Compound; Space group; Functional; R2SCAN gap with the coupling [eV]
Ba2AgAs; Fm-3m, #225; r2SCAN + spin-orbit coupling; 0.45
CsK2PbCl5; Immm, #71; r2SCAN + spin-orbit coupling; 2.85
C2H7IN6; Pna21, #33; r2SCAN + spin-orbit coupling; 3.03
C4H6O2N2; P21/c, #14; r2SCAN + spin-orbit coupling; 4.67
Tl2Ac2Ti3O10; I4/mmm, #139; r2SCAN + spin-orbit coupling; 1.78
KVO2(HPO4); Pbca, #61; r2SCAN + spin-orbit coupling; 2.57
Mg2Al2Te5; P-3m1, #164; r2SCAN + spin-orbit coupling; 0.89
Fr2NaBiI6; Fm-3m, #225; r2SCAN + spin-orbit coupling; 1.92
C3H10N10O2; P-1, #2; r2SCAN + spin-orbit coupling; 3.48
PdSe2Cl6; C2/c; r2SCAN + spin-orbit coupling; 1.73
C8H12Li2N2O13; P21/m; r2SCAN + spin-orbit coupling; 2.87
Cs6AuH5; C2/m, #12; r2SCAN + spin-orbit coupling; 2.31
TlMoO2F3; Imma; r2SCAN + spin-orbit coupling; 3.47
C4H6AuClN2; P-1, #2; r2SCAN + spin-orbit coupling; 3.42
C15H12Ag2N4O6S; P-1, #2; r2SCAN + spin-orbit coupling; 2.33
BaSr2WN4; Pbca, #61; r2SCAN + spin-orbit coupling; 2.73
Sr3NF3; Pm-3m, #221; r2SCAN + spin-orbit coupling; 1.49
Cu2SO4; C2/c, #15; r2SCAN + spin-orbit coupling; 1.58
KAuZrS3; P21/m, #11; r2SCAN + spin-orbit coupling; 0.53
YBiTeO6; P-31c, #163; r2SCAN + spin-orbit coupling; 2.29
Li2MgSi; P-43m, #215; r2SCAN + spin-orbit coupling; 0.35
cubic MoF6; Im-3m; r2SCAN + spin-orbit coupling; 4.67
FrNa2TaSe4; I-42m, #121; r2SCAN + spin-orbit coupling; 2.34
C2H6ClN5; P212121, #19; r2SCAN + spin-orbit coupling; 4.02